Simulation summary

formula  space group  method  result
TaGeSi  P4/mmm  DFT (PBEsol)  unit cell volume 91.10 Å³; number of atoms in the cell 6
tetragonal Ag3Po2  P-42_1m  r2SCAN meta-GGA  conventional cell volume 274.4 Å³; number of formula units Z 2; volume per atom 27.44 Å³
Pt2In3  P-3m1  r2SCAN meta-GGA  unit cell volume (Z = 1) 100.6 Å³; volume per atom 20.12 Å³
LaYSn2Sb2O12  P31m  DFT (PBEsol)  unit-cell volume (18 atoms) 248.8 Å³
Hf3CrC2N2  P4mm  MACE-MPA-0 (machine-learned potential)  volume of the unit cell 91.74 Å³; number of atoms in the cell 8
tetragonal RhScCa  P4/nmm  r2SCAN meta-GGA  conventional cell volume 141.8 Å³; number of atoms in the cell 6
orthorhombic copper germanium selenide  -  HSE06 hybrid DFT  unit cell volume 262.2 Å³; number of formula units Z 2
tetragonal La3Si2N3O4  I-4m2  DFT (PBEsol)  volume of the unit cell 279.6 Å³; number of atoms in the cell 24; volume per atom 11.65 Å³
Ca2La3N4  C2/m  DFT-LDA  volume of the unit cell (18 atoms) 338.6 Å³
monoclinic Au8VO32As7  C2  r2SCAN meta-GGA  conventional cell volume 1490 Å³; number of formula units Z 2
wulfenite (PbMoO4)  I41/a  vdW-DF3-opt2  volume of the unit cell 359.5 Å³; number of atoms in the cell 24
Mg3Ag12Cd3Al2  R-3m  r2SCAN meta-GGA  unit cell volume (hexagonal axes) 1057 Å³; number of atoms in the cell 60
CsCl-type LaAg  Pm-3m  HSE06 hybrid DFT  cell volume 56.64 Å³; number of formula units Z 1
tetragonal TcRb3O4  I-42m  DFT (PBEsol)  unit cell volume (16 atoms) 331.7 Å³
tetragonal Hf3Ta2Zr  P4/mmm  revTPSS  unit cell volume 121.5 Å³; number of formula units Z 1
tetragonal VTaO4  P-42_1m  DFT (PBEsol)  conventional cell volume 130.2 Å³; number of formula units Z 2
rhombohedral TiMgCl6  R-3  SevenNet-l3i5 (machine-learned potential)  unit cell volume (hexagonal axes) 565.3 Å³; number of atoms in the cell 24
monoclinic AuBiCaSe3  P2_1/m  r2SCAN+rVV10  volume of the conventional unit cell (12 atoms) 292.3 Å³; volume per atom 24.36 Å³
Ca2ScPt7As3  I-4m2  r2SCAN meta-GGA  cell volume V (Z = 2) 475.0 Å³
tetragonal VZnCu2S4  I-42m  PET-OMat-S (machine-learned potential)  cell volume V 300.5 Å³; number of formula units Z 2
Mn4PbGe  P4/nmm  r2SCAN meta-GGA  conventional cell volume 212.6 Å³; number of formula units Z 2
trigonal NbTa4HfC6  P3m1  optB86b-vdW  conventional cell volume 136.0 Å³; number of atoms in the cell 12
cubic Ne63Ag  Fm-3m  rev-vdW-DF2  conventional cell volume (Z = 4) 5934 Å³
V2WCr  Immm  r2SCAN meta-GGA  volume of the unit cell 107.0 Å³; number of formula units Z 2
MgOsO4  Cmmm  SevenNet-0+D3(BJ) (machine-learned potential)  unit cell volume (12 atoms) 131.7 Å³
wolframite-type magnesium molybdate  -  HSE06 hybrid DFT  cell volume 130.2 Å³; number of atoms in the cell 12
orthorhombic Pd2Sr3P3  Cmcm  r2SCAN meta-GGA  cell volume V (Z = 4) 727.0 Å³; volume per atom 22.72 Å³
orthorhombic CoWSi  Ama2  r2SCAN meta-GGA  unit cell volume 287.0 Å³; number of atoms in the cell 24
orthorhombic Cs2SI2Cl2Br2  Fmmm  PET-MAD-S 1.6 (machine-learned potential)  unit cell volume (Z = 4) 1277 Å³; volume per atom 35.48 Å³
tetragonal In5IrSr  P4/mmm  r2SCAN meta-GGA  unit-cell volume 171.2 Å³; number of formula units Z 1
monoclinic Sn2CdMgRb4  C2/m  r2SCAN meta-GGA  unit cell volume 680.2 Å³; number of atoms in the cell 16
triclinic zinc hydroxyphosphate  P-1  r2SCAN+D4  cell volume V 191.3 Å³; number of atoms in the cell 18